* tetragonal CoIrLaSi2 (space group I-4m2): LDA volume of the unit cell 162.1 Å³, number of formula units Z 2
* wurtzite CdTe (space group P63mc): Stillinger-Weber (force field) conventional cell volume (4 atoms) 135.9 Å³
* SnSi2 (space group P-3m1): PBEsol volume of the conventional unit cell (6 atoms) 143.2 Å³
* monoclinic Al3CuY2 (space group Cm): PBEsol conventional cell volume (12 atoms) 237.5 Å³, volume per atom 19.80 Å³
* cubic CsIrLaO6 (space group F-43m): PBE unit-cell volume 638.3 Å³, number of atoms in the cell 36
* tetragonal BeGeP2Se2Zn2 (space group P-4m2): r²SCAN unit-cell volume (8 atoms) 159.0 Å³, volume per atom 19.88 Å³
* wurtzite GeSi (space group P6_3mc): SevenNet-l3i5 (machine-learned potential) unit cell volume 87.68 Å³, number of formula units Z 2
* rhombohedral C2LaLu (space group R-3m): PBEsol cell volume V (hexagonal axes, Z = 3) 200.7 Å³
* α-Na2B4O7 (space group P-1): AM05 conventional cell volume (52 atoms) 611.5 Å³, volume per atom 11.76 Å³
* triclinic Ag2Cl6CuZn (space group P1): r²SCAN unit cell volume 235.7 Å³, number of atoms in the cell 10
* Pb2TiZrO6 (space group Fm-3m): r²SCAN conventional cell volume 528.7 Å³, number of formula units Z 4
* trigonal BaLuO8P2 (space group P-3m1): BEEF-vdW unit-cell volume 195.9 Å³, number of atoms in the cell 12
* rhombohedral F6GaSb (space group R-3): PBEsol conventional cell volume (hexagonal axes, Z = 3) 353.2 Å³
* Ca2MgH4Sb2O10 (space group P-1): PBEsol unit-cell volume 217.5 Å³, number of atoms in the cell 19
* orthorhombic AsMgPPb (space group I2_12_12_1): PBEsol cell volume V 440.5 Å³, number of atoms in the cell 16, volume per atom 27.53 Å³
* hexagonal NScSnTi (space group P-6m2): PBEsol cell volume V 121.4 Å³, number of atoms in the cell 8
* monoclinic Co4Hf3Si4V (space group Pm): SevenNet-0 (machine-learned potential) volume of the conventional unit cell (Z = 1) 166.4 Å³
* triclinic BiBr5IInNa2 (space group P1): PBEsol volume of the unit cell 345.0 Å³, number of formula units Z 1
* hexagonal trisodium phosphide (Na3P) (space group P6_3cm): HSEsol volume of the unit cell (Z = 6) 544.8 Å³, volume per atom 22.70 Å³
* tetragonal CrN2Ta2W (space group P4mm): PET-OMat-S (machine-learned potential) unit cell volume 71.50 Å³, number of atoms in the cell 6, volume per atom 11.92 Å³
* tetragonal Eu2LiSn7 (space group P-4m2): PBE+U cell volume V (10 atoms) 301.9 Å³
* AlGaS2F2 (space group Pm): r2SCAN+D3(BJ) unit-cell volume 114.2 Å³, number of atoms in the cell 6
* Na6AsPS8 (space group Pm): r²SCAN volume of the unit cell (16 atoms) 422.6 Å³
* monoclinic CuGa3K2Se6 (space group C2/c): revTPSS unit cell volume (Z = 8) 2551 Å³, volume per atom 26.57 Å³
* C6At6 (space group P21/c): PET-MAD-S 1.6+D3(BJ) (machine-learned potential) conventional cell volume 637.1 Å³, number of atoms in the cell 24
* tetragonal IrTaV2 (space group P4_2/mmc): HSEsol unit cell volume (8 atoms) 114.6 Å³
* tetragonal CaGe2Rh2 (space group I4/mmm): PBEsol volume of the conventional unit cell (Z = 2) 175.6 Å³
* hexagonal Cu4Sn2Ti3 (space group P-62m): vdW-DF3-opt1 unit cell volume 140.8 Å³, number of atoms in the cell 9
* monoclinic BaF7Nb (space group P2_1/m): r²SCAN unit-cell volume (18 atoms) 261.5 Å³
* Cs6BaBi4Zr4O18 (space group P2/m): r²SCAN unit cell volume (33 atoms) 667.9 Å³
* Sr2MnO2Cl2 (space group I4/mmm): r2SCAN+rVV10 unit-cell volume (Z = 2) 256.7 Å³
* triclinic Al4AsB4P5Sb2 (space group P1): SevenNet-0 (machine-learned potential) cell volume (16 atoms) 285.6 Å³